First-principles data

DFT-PBEsol predicts that hexagonal CaAuSb (P63mc) has a density of states within about 0.2 eV of the Fermi level of 0.061 states/eV per atom, a shear modulus (Hill average) of 33.15 GPa, a Young's modulus (Hill average) of 85.01 GPa, an elastic constant C11 of 131.5 GPa, an elastic constant C12 of 71.44 GPa and an elastic constant C13 of 39.77 GPa.
BEEF-vdW predicts that tetragonal Ba2AgHg4Sb3 (P-4m2) (at the lattice parameters of Ba2AgAu4Sb3) (remark: doubtful) has a density of states within about 0.2 eV of the Fermi level of 0.418 states/eV per atom.
DFT (r2SCAN) predicts that tetragonal CrMoN2 (P4/mmm) (at 9 GPa) (remark: doubtful) has a density of states within about 0.2 eV of the Fermi level of 0.473 states/eV per atom, a mean Fermi velocity of 4.664 10⁵ m/s, a spin polarisation near the Fermi level of -15.19 % and a largest spin moment on one atom of 2.624 μB.
DFT-PBEsol gives the tetragonal ordered ZrIn0.5Al0.5(100) surface (I4/mmm) (thickness t = 4.3 Å) a density of states within about 0.2 eV of the Fermi level of 1.907 states/eV per atom.
HSE03 predicts that tetragonal Rh2AgIn (P4/mmm) has a density of states within about 0.2 eV of the Fermi level of 0.581 states/eV per atom and a mean Fermi velocity of 5.611 10⁵ m/s.
DFT (r2SCAN) predicts that the tetragonal Mn4FePtNi4(110) surface (P4/m) (thickness t = 4.7 Å) has a density of states within about 0.2 eV of the Fermi level of 0.444 states/eV per atom, a spin polarisation near the Fermi level of -24.28 % and a largest spin moment on one atom of 4.166 μB.
vdW-DF-C09 gives the monoclinic Hf2Ni3Cu4(001) surface (C2/m) (thickness t = 6.0 Å) a density of states within about 0.2 eV of the Fermi level of 0.767 states/eV per atom.
DFT-PBEsol predicts that rhombohedral Zr2SiN (R-3m) has a density of states within about 0.2 eV of the Fermi level of 0.478 states/eV per atom, a mean Fermi velocity of 5.473 10⁵ m/s, a shear modulus (Hill average) of 51.17 GPa, a Young's modulus (Hill average) of 139.3 GPa, an elastic constant C11 of 231.8 GPa and an elastic constant C12 of 114.3 GPa.